Calculated properties

r2SCAN+U gives rhombohedral Ni₃Fe₂Sb(PO₄)₆ (R3, No. 146) a calculated whole band gap of the insulating spin of 1.85 eV. r2SCAN predicts that tetragonal calcium rhodium oxide Ca₂RhO₄ (I4₁/acd, No. 142) has a calculated whole band gap of the insulating spin of 1.59 eV.